Simulation summary

crystal	space group	method	magnetization [T]
monoclinic Am(NO3)(SO4)·3H2O	P21/m	r2SCAN+rVV10	0.37